r2SCAN run on Sr2MgP2 (space group Cmc2_1) finished: net magnetic moment = 0.00 μB/formula unit
r2SCAN run on NbMnSi2 (space group Pmn2_1) (remark: another spin order may be lower) finished: net magnetic moment = 1.80 μB/formula unit
r2SCAN run on Sc3ZnAl7Ge (space group P-1) finished: net magnetic moment = 0.00 μB/formula unit
r2SCAN run on Sr3N2 (tristrontium dinitride) (space group R-3c) finished: net magnetic moment = 0.00 μB/formula unit
r2SCAN run on Ho4Ge3Si (space group Pmm2) (remark: 4f moments left out) finished: net magnetic moment = 0.00 μB/formula unit
vdW-DF-cx run on PbLaFeSnO6 (space group Pc) (remark: not the ground state) finished: net magnetic moment = 5.0 μB/formula unit
r2SCAN run on Mg3NiNb2O9 (space group P321) (remark: the magnetic order is undecided) finished: net magnetic moment = 2.00 μB/formula unit
r2SCAN run on La2AmO5 (space group C2/c) finished: net magnetic moment = 5.00 μB/formula unit
r2SCAN run on Zr6Fe14Co8Zn (space group R3m) finished: net magnetic moment = 44.18 μB/formula unit
r2SCAN run on Ba4Sm2Cu5TaO14 (space group P4/mbm) (remark: 4f moments left out) finished: net magnetic moment = 0.00 μB/formula unit
HSEsol run on CsAlTe2 (space group I-42d) finished: net magnetic moment = 0.00 μB/formula unit
r2SCAN run on ErNi4Au (space group F-43m) (remark: another spin order may be lower) finished: net magnetic moment = 4.36 μB/formula unit
PBE run on NaUN2 (space group I4_1/amd) finished: net magnetic moment = 0.00 μB/formula unit
WC run on Mn2WCo3Pt3Ni3 (space group P-1) (remark: another spin order may be lower) finished: net magnetic moment = 11.56 μB/formula unit
PBEsol run on Hf2AlN MAX phase finished: net magnetic moment = 0.00 μB/formula unit
r2SCAN run on Co5NiCu (space group I4mm) (remark: another spin order may be lower) finished: net magnetic moment = 9.70 μB/formula unit